We ran r2SCAN+rVV10 on BaMg2BiSb (P3m1) and found that its 50 K vibrational entropy is 33.0 J/(mol K), its 100 K vibrational entropy is 83.5 J/(mol K), its 200 K vibrational entropy is 155.5 J/(mol K), its 298 K vibrational entropy is 202.0 J/(mol K), its 600 K vibrational entropy is 287.0 J/(mol K) and its 1000 K vibrational entropy is 350.5 J/(mol K).